ScNiSi2 in Cmcm, no. 63 by r²SCAN => mean interband ε2 from 800 to 2500 nm 23
TaMoRhPt in Pmmm by r²SCAN => mean interband ε2 from 800 to 2500 nm 32
Sc6CSe5 in C2/m, no. 12 by r²SCAN => mean interband ε2 from 800 to 2500 nm 12
ZrPd5 in Cmmm by r²SCAN => mean interband ε2 from 800 to 2500 nm 33
Pd3Zn4 in Immm, no. 71 by r²SCAN => mean interband ε2 from 800 to 2500 nm 25
PaRuGa2 in P21/m, no. 11 by r²SCAN => mean interband ε2 from 800 to 2500 nm 29
TiRu6Si5 in Cmmm, no. 65 by r²SCAN => mean interband ε2 from 800 to 2500 nm 18
Sc3Zn2Si3 in Cmcm, no. 63 by r²SCAN => mean interband ε2 from 800 to 2500 nm 32